| Formula | Symmetry | Method | Result |
|---|---|---|---|
| Sc4Se3S | Pm-3m | revTPSS | unit-cell volume 156.6 Å³; number of atoms in the cell 8 |
| SnGe3Te4 | Pmmm | DFT (LDA) | unit-cell volume 215.6 Å³; number of formula units Z 1; volume per atom 26.95 Å³ |